Ta2Fe3Al in P63/mmc, No. 194 by r2SCAN meta-GGA -> conventional cell volume 163.9 Å³, number of atoms in the cell 12
Cu2CdGeTe2S2 in C2, No. 5 by HSE06 hybrid DFT -> conventional cell volume (Z = 2) 386.6 Å³